Simulation summary

Crystal  Symmetry  Case  Functional  Result
Ce2ReC2  Pnma  -  r2SCAN meta-GGA  Ce 5d orbital occupancy per atom 2.2; centre of gravity of the occupied Ce 5d states with respect to the Fermi energy -2.60 eV; Ce 4f orbital occupancy per atom 1.0; centre of gravity of the occupied Ce 4f states with respect to the Fermi energy -0.68 eV; Re 5d orbital occupancy per atom 5.6; centre of gravity of the occupied Re 5d states with respect to the Fermi energy -3.20 eV
ZnBeTe2  Pmn21  Li on Zn's site, in the growth that favours it most  r2SCAN+rVV10 with HSE06 band edges  E_form at the VBM (q = 0) 0.81 eV; E_form at the VBM (q = -1) 0.88 eV
Ruddlesden-Popper Ba2SnO4  I4/mmm  -  r2SCAN meta-GGA  average electron effective mass 0.39 m₀
MnCuTeS  R3m  evaluated at temperature T = 300 K  r2SCAN meta-GGA  frequency at which the normalised accumulated lattice thermal conductivity reaches 50% 34 cm^-1; frequency at which the normalised accumulated lattice thermal conductivity reaches 90% 82 cm^-1
GaFeCa2O5  Pnma  -  r2SCAN+U  rms vibrational amplitude of Ca in the a direction at 298 K 0.099 Å; rms displacement of Ca along the b axis at 298 K 0.077 Å; rms thermal displacement of Ca atoms parallel to c at 298 K 0.083 Å; rms vibrational amplitude of Fe in the a direction at 298 K 0.061 Å; rms displacement of Fe along the b axis at 298 K 0.091 Å; rms thermal displacement of Fe atoms parallel to c at 298 K 0.060 Å
zinc-blende AlP  F-43m  -  r2SCAN+D4  isotropic shear modulus 51.7 GPa; orientation-averaged Young's modulus 131 GPa; Poisson coefficient ν in the isotropic approximation 0.264; second-order elastic constant C11 139 GPa; second-order elastic constant C12 68.9 GPa; second-order elastic constant C13 68.9 GPa
LiMn2In  Fm-3m  double counting: fixed, bands: r2scan, kelvin: 600  r2SCAN+DMFT at 600 K with a fixed double counting  smaller of the magnetic-ion shares of the valence and conduction band edge states in DMFT, taken as 0 when no gap exists or a wide band sets it 0.00 %; DMFT lasting moment m averaged over the Mn sites 3.68 Bohr magnetons
Rb2S(111) on Li2O(111)  -  -  r2SCAN+rVV10  work of separation W_sep 0.29 J/m^2; d_min (film–substrate) 2.56 Å; interface dipole -0.79 eV